Computed values

1. monoclinic Sc3Rh7P4 in #12, neutral phosphorus vacancy (5-fold site), 28-atom cell, chemical potentials of the pure elements: r²SCAN defect formation energy 3.5 eV
2. Co2InBr8 in C2/m: r2SCAN+U+rVV10 mean electron mass 1.90 electron masses
3. rhombohedral ZnBeSe2 in #160: r²SCAN distance to the next valence band 0.00 eV
4. (10-1)-oriented monoclinic NbS4 surface in #15, terminated by S over 2 S and S, from the bulk band edges: r2SCAN+rVV10 surface ionization energy 4.9 eV
5. tetragonal Ru4RhGa5 in #123: r²SCAN unscreened plasma energy of free electrons 6.26 eV, least unscreened plasma energy over polarisations 5.29 eV, lowest plasmon 19.71 eV, sunlight absorbed by an opaque piece 40 %, daylight through a 10 nm film 41 %, width of hyperbolic range 0.00 eV
6. Sr0.095Ba0.905TiO3 in Pm-3m, random alloy: r²SCAN (remark: The cell didn't keep the structure that is given, since the atoms of one kind of site moved 0.14 Å together, so its values are those of a distorted form) mixing energy -6.0 meV/atom, interaction parameter -0.350 eV per shared site, density 5.87 g/cm³, volume above Vegard's law 2.0 %
7. trigonal BaSr2O3 in #164, strontium vacancy: r2SCAN with HSE06 band edges (remark: further charges may be stable) zero phonon line (electron capture at charge -1) 2.88 eV, relaxation energy (electron capture at charge -1) 0.92 eV, mean phonon energy (electron capture at charge -1) 37 meV, lower bound on the Huang Rhys factor (electron capture at charge -1) 25.0, classical barrier to nonradiative capture (electron capture at charge -1) 1.04 eV, emission peak if radiative (electron capture at charge -1) 1.96 eV
8. tetragonal HfTiN2 in #141: PBEsol+SOC phonon energy below which half of the resistivity at 77 K lies 18 meV
9. tetragonal K4Ru2OCl10 in #139: r2SCAN+rVV10 shifted to the HSE06 gap onset of direct absorption at 10 per μm 1.89 eV, efficiency of an ideal solar cell 0.5 μm thick by direct absorption 20.0 %
10. tetragonal LaPdCuSi2 in #119: r²SCAN quadrupole coupling size (Pd) 10.4 MHz, highest NQR line (Pd) 3.13 MHz, field gradient Vzz (Cu) -0.22 ×10²¹ V/m², field gradient's asymmetry (Cu) 0.00, quadrupole coupling size (Cu) 1.15 MHz, highest NQR line (Cu) 0.576 MHz
11. (01-12)-oriented rhombohedral AuInO2 surface in #166, terminated by O over AuIn: r²SCAN surface energy 0.8 J/m²
12. orthorhombic TlBa2DyS5 in #36: r2SCAN+rVV10 (remark: 4f levels left out) calculated band gap 1.1 eV
13. orthorhombic Mn3CoB4 in #36: r²SCAN net moment 0.9 μB per atom
14. Ba2SrS3 in Immm: PET-MAD-S 1.6 (machine-learned potential) lowest optical phonon at the zone centre (negative if imaginary) 79.94 cm⁻¹
15. hexagonal Cu3MnGa2Rh2O9 in #187: r2SCAN+U energy of formation -1.3 eV per atom
16. orthorhombic Pt5Cu in #65: r²SCAN (remark: metallic, and in good metals electrons carry most of the heat) bulk over shear modulus 3.21, longitudinal sound speed 4.29 km/s, transverse sound speed 2.01 km/s, mean sound speed 2.27 km/s, Debye temperature 275 K, minimum lattice thermal conductivity 0.77 W/(m K)